DFT results

## ZnCd6Se3Te4 [R3m]
SevenNet-l3i5+D3(BJ) (machine-learned potential) results
conventional cell volume (hexagonal axes, 42 atoms): 1307 Å³
volume per atom: 31.11 Å³

## CuAg [P4/mmm]
DFT (r2SCAN) results
conventional cell volume: 28.89 Å³
number of formula units Z: 1

## HfTiSe4 [Cmmm]
DFT (PBEsol) results
unit cell volume: 283.2 Å³
number of formula units Z: 2

## Pb5ZnS3Se3 [R3]
DFT (PBEsol) results
unit cell volume (hexagonal axes, 36 atoms): 1123 Å³
volume per atom: 31.19 Å³